{"compound": "BaMnAgAs2", "space_group": "I-4m2", "method": "r2SCAN", "intraband plasma frequency [eV]": 2.93, "Fermi velocity v_F (rms) [×10⁵ m/s]": 5.54, "ρ_0λ product [×10⁻¹⁶ Ω m²]": 32.5, "smallest principal plasma frequency [eV]": 2.33, "ω_p,max [eV]": 3.19, "product of resistivity and electron mean free path along the most favourable axis [×10⁻¹⁶ Ω m²]": 27.8}
{"compound": "YRu2", "space_group": "Fd-3m", "method": "r2SCAN", "interband contribution to ε_2 at 3 eV": 12, "interband contribution to ε_2 at 5 eV": 7.6}
{"compound": "Si3As4O12", "space_group": "P1", "method": "r²SCAN+rVV10", "calculated smallest direct gap [eV]": 4.23}
{"compound": "Ca5Ge3", "space_group": "I4/mcm", "method": "r2SCAN", "orbital-resolved DOS at E_F for Ca 3d (eV⁻¹ per Ca atom)": 0.13, "orbital-resolved DOS at E_F for Ge 4s (eV⁻¹ per Ge atom)": 0.002, "orbital-resolved DOS at E_F for Ge 4p (eV⁻¹ per Ge atom)": 0.29}
{"compound": "CuPtSbS2", "space_group": "Cmc21", "method": "r2SCAN", "density of electronic states at ε_F [per eV per atom]": 0.066}
{"compound": "gold(100) [Fm-3m]/copper aluminum oxide (01-12) [R-3m] stack", "method": "r²SCAN+rVV10", "shortest interatomic distance across the interface [Å]": 2.78, "interfacial dipole energy [eV]": 0.726}
{"compound": "ThAg2As2", "space_group": "P-3m1", "method": "r2SCAN", "shear modulus of elasticity [GPa]": 34.3, "E-modulus [GPa]": 91}
{"compound": "KMgCrF6", "space_group": "P-31c", "method": "r²SCAN+U shifted to the HSE06 gap", "E_onset (direct absorption, α = 1/μm) [eV]": 6.05, "calculated energy difference ΔE (absorption onset minus band gap) [eV]": 0.04, "E_onset (direct absorption, α = 10/μm) [eV]": 8.57, "direct contribution to the absorption coefficient at 589 nm [per μm]": 0.00, "theoretical maximum power conversion efficiency of a 0.5 μm thick solar cell from direct absorption [%]": 0.0}
{"compound": "Sr2Pd3PtAs4", "space_group": "P-4m2", "method": "r2SCAN", "interband contribution to ε_2 at 0.5 eV": 76, "interband contribution to ε_2 at 0.75 eV": 43, "interband contribution to ε_2 at 1 eV": 31, "interband contribution to ε_2 at 1.25 eV": 29, "interband contribution to ε_2 at 1.5 eV": 19, "interband contribution to ε_2 at 2 eV": 8.5}
{"compound": "AlB2-type chromium diboride", "method": "r2SCAN", "mean onsite force constant of the chromium atoms [N/m]": 199, "mean onsite force constant of the boron atoms [N/m]": 298}
{"compound": "AgB3O5", "space_group": "Pna21", "system": "hole carriers", "method": "r²SCAN + spin-orbit coupling", "remark": "The holes are so heavy that they may hop rather than move in bands, which the calculation assumes", "thermopower at 900 K for a doping level of 1e+18 cm⁻³ [μV/K]": 854, "thermopower at 900 K for a doping level of 1e+19 cm⁻³ [μV/K]": 656, "thermopower at 900 K for a doping level of 1e+20 cm⁻³ [μV/K]": 457, "thermopower at 900 K for a doping level of 1e+21 cm⁻³ [μV/K]": 258}
{"compound": "C13H10N4O4", "space_group": "P-1", "method": "r²SCAN+rVV10", "E_above_hull [meV atom⁻¹]": 418, "cohesive energy (E_coh) [eV/atom]": 5.04, "ρ [g/cc]": 1.58}
{"compound": "Y2RhAl3", "space_group": "P63/mmc", "method": "r2SCAN", "interband contribution to ε_2 at 3 eV": 14, "interband contribution to ε_2 at 5 eV": 8.5}
{"compound": "potassium nitrite", "space_group": "Imm2", "method": "HSE06", "calculated minimum vertical band gap [eV]": 4.698}
{"compound": "TiRuAs", "space_group": "P-62m", "method": "r2SCAN", "shortest Ru–As distance [Å]": 2.45, "shortest Ti–As distance [Å]": 2.68}
{"compound": "Nb6RhNi", "space_group": "Pm-3", "method": "r2SCAN", "calculated VBM–CBM gap [eV]": 0.00}
{"compound": "Mg3NbPt4", "space_group": "P4/mmm", "method": "r2SCAN", "product of resistivity and electron mean free path along the least favourable axis [×10⁻¹⁶ Ω m²]": 12.7}
{"compound": "Ca4Zn2N", "space_group": "I41/amd", "method": "G0W0@r²SCAN", "inelastic lifetime τ of 2 eV electrons in the G0W0 approximation [fs]": 5.0, "G0W0 electron inelastic mean free path at 2 eV [nm]": 1.0, "G0W0 electron inelastic mean free path at 5 eV [nm]": 0.2, "quasihole lifetime at 2 eV from one-shot GW [fs]": 5.9, "inelastic mean free path (IMFP) of 2 eV holes from G₀W₀ [nm]": 1.5}
{"compound": "lanthanum scandate/La0.5Bi0.5Sc0.25In0.75O3 on a (001) La0.5Bi0.5Sc0.25In0.75O3 substrate", "method": "a dielectric-dependent hybrid + spin-orbit coupling", "hole barrier from LaScO3 into La0.5Bi0.5Sc0.25In0.75O3 [eV]": -0.711, "calculated bandgap of LaScO3 [eV]": 6.122, "calculated bandgap of La0.5Bi0.5Sc0.25In0.75O3 [eV]": 3.959}
{"compound": "Ba2DyUO6", "space_group": "I4/m", "method": "HSE06", "remark": "4f levels left out", "calculated VBM–CBM gap [eV]": 4.01}
{"compound": "Y2Co4InGe3", "space_group": "P-4m2", "method": "r2SCAN", "shortest Co–Ge distance [Å]": 2.34, "shortest Co–In distance [Å]": 2.55, "shortest Y–Co distance [Å]": 3.05}
{"compound": "NaZnBi6", "space_group": "P6/mmm", "method": "r2SCAN", "mean atomic volume [Å^3/atom]": 30.9}
{"compound": "VNbO4", "space_group": "C2/m", "system": "(001) surface, 12.5 Å film", "method": "PBEsol", "surface energy per unit area [J m-2]": 0.78}
{"compound": "CaAgAsO4", "space_group": "I-4", "system": "point defect K_Ca, 1 in 4", "method": "r2SCAN", "⟨d_NN⟩ (dopant site, 4-fold coordination) [Å]": 2.684, "per-atom volume change ΔV/V_0 [%]": -3.669}